Computed values

## CaAu2Si2 in I4/mmm
PBEsol+SOC results
Fermi velocity v$_{F}$ (rms): 0.88 ×10⁶ m/s
Allen–Dynes logarithmically averaged phonon energy: 12 meV
α²F(ω)/ω-weighted RMS phonon energy: 20 meV
electron-phonon coupling constant λ times mean square phonon energy: 160 meV²
phonon energy at which the cumulative electron-phonon coupling λ(ω) reaches half its total: 8.2 meV
maximum phonon energy: 56 meV

## ScZrBi in P4/nmm
DFT (r2SCAN) results
Fermi velocity v$_{F}$ (rms): 0.34 ×10⁶ m/s
Allen–Dynes logarithmically averaged phonon energy: 12 meV
α²F(ω)/ω-weighted RMS phonon energy: 16 meV
electron-phonon coupling constant λ times mean square phonon energy: 120 meV²
phonon energy at which the cumulative electron-phonon coupling λ(ω) reaches half its total: 15 meV
maximum phonon energy: 29 meV

## Ba$_{3}$BiO in Pm-3m
PBEsol+SOC results
Fermi velocity v$_{F}$ (rms): 0.50 ×10⁶ m/s
Allen–Dynes logarithmically averaged phonon energy: 9.7 meV
α²F(ω)/ω-weighted RMS phonon energy: 13 meV
electron-phonon coupling constant λ times mean square phonon energy: 68 meV²
phonon energy at which the cumulative electron-phonon coupling λ(ω) reaches half its total: 8.9 meV
maximum phonon energy: 36 meV

## ErPdAl in P-62m
DFT (r2SCAN) results
Fermi velocity v$_{F}$ (rms): 0.50 ×10⁶ m/s
Allen–Dynes logarithmically averaged phonon energy: 11 meV
α²F(ω)/ω-weighted RMS phonon energy: 16 meV
electron-phonon coupling constant λ times mean square phonon energy: 120 meV²
phonon energy at which the cumulative electron-phonon coupling λ(ω) reaches half its total: 11 meV
maximum phonon energy: 35 meV

## CuAuSn in I4/mmm
DFT (r2SCAN) results
Fermi velocity v$_{F}$ (rms): 1.14 ×10⁶ m/s
Allen–Dynes logarithmically averaged phonon energy: 7.5 meV
α²F(ω)/ω-weighted RMS phonon energy: 10 meV
electron-phonon coupling constant λ times mean square phonon energy: 48 meV²
phonon energy at which the cumulative electron-phonon coupling λ(ω) reaches half its total: 6.9 meV
maximum phonon energy: 24 meV

## AuGa2 in Fm-3m
PBEsol+SOC results
Fermi velocity v$_{F}$ (rms): 1.11 ×10⁶ m/s
Allen–Dynes logarithmically averaged phonon energy: 9.4 meV
α²F(ω)/ω-weighted RMS phonon energy: 13 meV
electron-phonon coupling constant λ times mean square phonon energy: 90 meV²
phonon energy at which the cumulative electron-phonon coupling λ(ω) reaches half its total: 10 meV
maximum phonon energy: 23 meV

## Heusler Au$_{2}$HfIn
PBEsol+SOC results
Fermi velocity v$_{F}$ (rms): 0.88 ×10⁶ m/s
Allen–Dynes logarithmically averaged phonon energy: 6.3 meV
α²F(ω)/ω-weighted RMS phonon energy: 8.2 meV
electron-phonon coupling constant λ times mean square phonon energy: 34 meV²
phonon energy at which the cumulative electron-phonon coupling λ(ω) reaches half its total: 5.8 meV
maximum phonon energy: 19 meV

## Zr5Ge3 in P63/mcm
DFT (r2SCAN) results
Fermi velocity v$_{F}$ (rms): 0.39 ×10⁶ m/s
spin-summed density of states at the Fermi energy: 0.39 per eV per atom
EPC constant λ: 0.27
transport EPC parameter: 0.29
phonon energy at which the cumulative transport electron-phonon coupling reaches half its total: 17 meV
phonon energy at 50% accumulation of the 77 K electrical resistivity: 16 meV